## monoclinic SrGe2F6 in C2/c
DFT (r2SCAN) results
average on-site force constant of Sr: 111 N/m
average on-site force constant of Ge: 247 N/m
average on-site force constant of F: 101 N/m

## CsCmO3 in Pm-3m
DFT (r2SCAN) results
real part of the dielectric constant at a wavelength of 633 nm: -3.3
imaginary part of the dielectric constant at a wavelength of 633 nm: 3.4

## monoclinic Ni2VPO7 in Cm
MACE-MPA-0 (machine-learned potential) results
softest optical mode frequency at q = 0 (negative if unstable): 115.2 1/cm

## spinel Ni3Se4
optPBE-vdW results
density of states within about 0.4 eV of the Fermi energy: 0.683 states/eV per atom

## trigonal SrVTeO6 in P312
DFT (r2SCAN) results
magnitude of the V spin magnetic moment with spin-orbit coupling: 0.77 μ_B

## amorphous Hf13.8Ta11.3Ti6.3O68.6
r2SCAN with HSE06's shift results
remark: a learned potential made the glass
calculated band gap energy by the Tauc method: 4.39 eV
optical constant n at 633 nm: 2.136

## triclinic C13H10FNO in P-1
r2SCAN+rVV10 results
distance between the nearest hydrogen and nitrogen atoms: 1.02 Å
distance between the nearest carbon and hydrogen atoms: 1.08 Å
distance between the nearest carbon and oxygen atoms: 1.23 Å
distance between the nearest carbon and fluorine atoms: 1.36 Å
d_NN(C–C): 1.38 Å

## monoclinic Tl3SmY2Se6 in C2/m
r2SCAN+rVV10 shifted to the HSE06 gap results
refractive index extrapolated to infinite wavelength: 2.72
electronic dielectric constant: 7.42
real refractive index (589 nm): 2.98
optical birefringence (λ → ∞): 0.088
refractive-index anisotropy at 589 nm: 0.116
direct optical absorption onset E_onset at 1 μm⁻¹: 2.83 eV

## tetragonal Ba3Sc2S6 in I4/mmm
r2SCAN + SOC results
Seebeck coefficient S_a of the undoped material at 900 K: 134 μV/K
undoped c-axis Seebeck coefficient at 900 K: -853 μV/K

## tetragonal Pb3Hf2O7 in I4/mmm
DFT (r2SCAN) results
softest optical mode frequency at q = 0 (negative if unstable): -102.2 1/cm

## Sr2ScO3H in I4mm
DFT (LDA) results
remark: doubtful
effective mass of electrons: 0.68 m0

## Zr2CoAu3 in P4mm, on the lattice of Zr2PdAu3
DFT (r2SCAN) results
density of states within about 0.2 eV of the Fermi energy: 0.344 states/eV per atom
spin polarization near E_F: 4.51 %
max. atomic spin moment m_s: 1.441 μ_B

## ScSe2 in C2/m
Boltzmann equation in r2SCAN results
ratio of coherence conductivity κ_c to total lattice thermal conductivity κ_L at room temperature (BTE with the r2SCAN functional): 2.00 %
max/min LTC anisotropy at room temperature (DFT-r2SCAN + BTE): 2.73
smallest principal value of the lattice thermal conductivity tensor at room temperature from the Boltzmann transport equation with r²SCAN: 2.80 W/m-K
⟨Γ/ω⟩ (phonon BTE, r2SCAN, 300 K): 1.50 %
κ_l,avg (300 K, phonon BTE, r2SCAN): 5.76 W/m-K

## rhombohedral TaNS in R-3m
hybrid DFT (HSE06) results
calculated band gap: 1.53 eV

## hexagonal Ni2Si in P-62m
DFT (r2SCAN) results
ρ_a(300 K): 16 micro-ohm cm
resistivity ρ_c at room temperature: 10 micro-ohm cm
expt.: Ni2Si (orthorhombic, Pnma): resistivity = 25 μΩ cm (approximate)

## tetragonal Tl2CdGeS4 in I-42m
r2SCAN+rVV10 results
in-plane (ab) electron effective mass: 0.71 m0
effective electron mass in the c direction: 0.29 m0